At the r2SCAN+D3(BJ)-ATM level, trigonal ZrGe₂O₆ (No. 162) shows a unit-cell volume of 93.63 Å³ and a number of atoms in the cell of 9. At the rVV10 level, δ′-LiAl₃ shows a cell volume of 64.80 Å³ and a number of atoms in the cell of 4. According to r2SCAN, cubic HgMg₃Se₄ (No. 215) has a unit cell volume of 216.3 Å³ and a number of formula units Z of 1. According to PBEsol, rhombohedral LiBaB₉O₁₅ (No. 167) has a cell volume V (hexagonal axes) of 1797 Å³ and a number of formula units Z of 6. According to r2SCAN, monoclinic YNi₇Al₄ (No. 6) has a cell volume (12 atoms) of 156.6 Å³. According to r2SCAN, ZnS (P42/mnm) has a conventional cell volume of 163.5 Å³, a number of atoms in the cell of 8 and a volume per atom of 20.43 Å³. At the PBEsol level, monoclinic InAl₃As₄ (No. 6) shows a volume of the conventional unit cell (8 atoms) of 192.9 Å³. At the PBE+D3 level, rock-salt KBr (Fm-3m) shows a unit-cell volume (Z = 4) of 293.7 Å³. According to r2SCAN+U, monoclinic CrSbF₈ (No. 12) has a unit cell volume of 614.8 Å³ and a number of atoms in the cell of 40. At the vdW-DF-cx level, orthorhombic HgCdI₄ (No. 50) shows a volume of the unit cell of 479.2 Å³, a number of atoms in the cell of 12 and a volume per atom of 39.93 Å³. According to HSE06, orthorhombic CaCuP (No. 38) has a cell volume V of 113.0 Å³, a number of atoms in the cell of 6 and a volume per atom of 18.84 Å³. At the PBEsol level, UCu2P2 (P-3m1) shows a unit cell volume (Z = 1) of 80.79 Å³. According to r2SCAN, BaZn5 (P6/mmm) has a unit cell volume of 118.0 Å³ and a number of atoms in the cell of 6. According to HSE06, AgScSe2 (I-42d) has a unit cell volume of 447.4 Å³ and a number of atoms in the cell of 16. According to MACE-MPA-0+D3(BJ) (machine-learned potential), orthorhombic CdBi₂O₆ (No. 31) has a conventional cell volume of 262.0 Å³, a number of atoms in the cell of 18 and a volume per atom of 14.56 Å³. At the PBEsol level, ZrTi4N5 (Immm) shows a cell volume V (20 atoms) of 197.2 Å³.